Simulation summary

MgPuI₄ (magnesium plutonium iodide) (P2/m) by r2SCAN+rVV10 -> volume of the unit cell 225.7 Å³, number of atoms in the cell 6
GeSi7 (Pm) by PET-OMat-S (machine-learned potential) -> cell volume (8 atoms) 166.1 Å³
α-BeSO₄ by revTPSS -> unit cell volume 146.2 Å³, number of atoms in the cell 12
GaAl₂PBi₂ (Imm2) by PBEsol -> conventional cell volume (12 atoms) 329.8 Å³
KCuFe₂S₄ (potassium copper iron sulfide) (I4̄m2) by r2SCAN -> unit cell volume 323.8 Å³, number of formula units Z 2
intermetallic CoAuCu (P3m1) by r2SCAN -> unit-cell volume (3 atoms) 41.33 Å³, volume per atom 13.78 Å³
Mo₃ON (P3̄m1) by r2SCAN -> conventional cell volume (Z = 2) 124.0 Å³, volume per atom 12.40 Å³
MnCo2Ni5 (Cmmm) by MEAM (force field) -> cell volume (16 atoms) 178.0 Å³, volume per atom 11.13 Å³
Er₂Cl₃ (erbium chloride) (C2/m) by vdW-DF3-opt2 -> conventional cell volume (20 atoms) 487.2 Å³
Sb₂Te (P4/nmm) by PBE+D3(BJ) -> unit-cell volume (Z = 2) 166.9 Å³, volume per atom 27.82 Å³
rock-salt CaS (Fm-3m) by PBE -> unit-cell volume 186.8 Å³, number of formula units Z 4, volume per atom 23.35 Å³
LaTaN₂O (P3₂21) by HSE06 -> cell volume V 197.5 Å³, number of atoms in the cell 15
intermetallic Mg₂Y₂CuAu₃ (I4mm) by r2SCAN -> volume of the conventional unit cell 317.9 Å³, number of atoms in the cell 16
CdZnSeTe (P3m1) by RPBE -> volume of the unit cell 127.5 Å³, number of formula units Z 1
AgBi₃Se₆ (silver bismuth selenide) (P1̄) by PBEsol -> unit-cell volume (10 atoms) 267.9 Å³
BiMnGaO₅ (bismuth manganese gallium oxide) (P1̄) by r2SCAN+U -> unit-cell volume (16 atoms) 187.5 Å³, volume per atom 11.72 Å³
intermetallic La₃Ni₆Zn₅ (Immm) by r2SCAN -> conventional cell volume (28 atoms) 472.1 Å³
Al₄AsS₃ (I4/mmm) by HSEsol -> cell volume (Z = 2) 270.1 Å³, volume per atom 16.88 Å³
Cs₂NaAsBr₅Cl (I4mm) by PBEsol -> unit-cell volume (20 atoms) 650.0 Å³, volume per atom 32.50 Å³
intermetallic TiCr₃Pd₁₂ (P4/mmm) by r2SCAN -> conventional cell volume 236.2 Å³, number of formula units Z 1
BeZn₃O₄ (beryllium zinc oxide) (P4̄m2) by r2SCAN+D3(BJ) -> cell volume (Z = 1) 82.28 Å³
Ge3Sn (P3m1) by MACE-MPA-0 (machine-learned potential) -> volume of the unit cell (4 atoms) 105.2 Å³
MgZnHg₄Se₄Te₂ (Cm) by SevenNet-l3i5 (machine-learned potential) -> unit cell volume (24 atoms) 744.0 Å³
wurtzite HgS by PBE+D3(BJ) -> cell volume V (Z = 2) 104.0 Å³